We ran PET-OMat, harmonic, on a structure that the potential relaxed and DFT didn't on AuO2PSr3 (No. 156) and found that its upper edge divided by lower edge of the lowest-frequency gap in the phonon spectrum computed with a machine-learning force field (1 without a gap) is 1, its zero-point vibrational energy (ZPVE) from a machine-learning interatomic potential is 33.5 meV per atom and its MLIP vibrational entropy S_vib at 298 K is 238.0 J/(mol K).

When CuMn2O5Sr (No. 62) is calculated with PET-OMat, harmonic, on a structure that the potential relaxed and DFT didn't, the upper edge divided by lower edge of the lowest-frequency gap in the phonon spectrum computed with a machine-learning force field (1 without a gap) is 1.01, the zero-point vibrational energy (ZPVE) from a machine-learning interatomic potential is 57.1 meV per atom and the MLIP vibrational entropy S_vib at 298 K is 198.0 J/(mol K).

When HfN2Ta (No. 194) is calculated with a learned potential, harmonic, on a structure that the potential relaxed and DFT didn't, the upper edge divided by lower edge of the lowest-frequency gap in the phonon spectrum computed with a machine-learning force field (1 without a gap) is 2.17, the zero-point vibrational energy (ZPVE) from a machine-learning interatomic potential is 63.4 meV per atom and the MLIP vibrational entropy S_vib at 298 K is 85.6 J/(mol K).

When CuZrO3 (P-1) is calculated with PET-OMat, harmonic, on a structure that the potential relaxed and DFT didn't, the upper edge divided by lower edge of the lowest-frequency gap in the phonon spectrum computed with a machine-learning force field (1 without a gap) is 1, the zero-point vibrational energy (ZPVE) from a machine-learning interatomic potential is 62.1 meV per atom and the MLIP vibrational entropy S_vib at 298 K is 99.5 J/(mol K).

When Ag3Co3Sb4 (No. 6) is calculated with PET-OMat, harmonic, on a structure that the potential relaxed and DFT didn't, the upper edge divided by lower edge of the lowest-frequency gap in the phonon spectrum computed with a machine-learning force field (1 without a gap) is 1, the zero-point vibrational energy (ZPVE) from a machine-learning interatomic potential is 24.8 meV per atom and the MLIP vibrational entropy S_vib at 298 K is 389 J/(mol K).

We ran PET-MAD, harmonic, on a structure that the potential relaxed and DFT didn't on BaSe5Ti2 (No. 11) and found that its upper edge divided by lower edge of the lowest-frequency gap in the phonon spectrum computed with a machine-learning force field (1 without a gap) is 1, its zero-point vibrational energy (ZPVE) from a machine-learning interatomic potential is 25.8 meV per atom and its MLIP vibrational entropy S_vib at 298 K is 321.6 J/(mol K).

When AuHfInO5 (No. 1) is calculated with PET-MAD, harmonic, on a structure that the potential relaxed and DFT didn't, the upper edge divided by lower edge of the lowest-frequency gap in the phonon spectrum computed with a machine-learning force field (1 without a gap) is 1.03, the zero-point vibrational energy (ZPVE) from a machine-learning interatomic potential is 64.0 meV per atom and the MLIP vibrational entropy S_vib at 298 K is 173.6 J/(mol K).

We ran PET-MAD, harmonic, on a structure that the potential relaxed and DFT didn't on S2Sc (No. 13) and found that its upper edge divided by lower edge of the lowest-frequency gap in the phonon spectrum computed with a machine-learning force field (1 without a gap) is 1.05, its zero-point vibrational energy (ZPVE) from a machine-learning interatomic potential is 41.1 meV per atom and its MLIP vibrational entropy S_vib at 298 K is 83.1 J/(mol K).